When amorphous Sb24Ge20Se30Te26 is calculated with r2SCAN+rVV10 (remark: a learned potential made the glass), the dens. is 5.296 g/cm3, the Young's modulus of elasticity is 21.972 GPa, the mean coordination number is 2.717, the mean bond length ⟨d⟩ is 2.662 Å and the formation energy per atom is -0.070 eV per atom.